Computed values

When trirutile magnesium ditantalate is calculated with DFT-HSE06, the formation energy from the elements is -2.97 eV per atom.
When tetragonal YMnO4 (I4_1/amd, tetragonal) is calculated with r²SCAN+U, the largest on-site spin moment (sphere-integrated) is 1.53 Bohr magnetons.